{"compound": "PbS (lead monosulfide)", "space_group": "#139", "method": "r2SCAN+rVV10", "Hill shear modulus [GPa]": 32.81, "VRH Young's modulus [GPa]": 83.34, "VRH Poisson's ratio": 0.270, "measured": "PbS (Fm-3m): Young's modulus 70.2 GPa (300 K, ultrasonic pulse-echo), Poisson's ratio 0.28 (300 K, ultrasonic pulse-echo); PbS (cubic, Fm-3m): shear modulus 33 GPa (polycrystal, 293 K)"}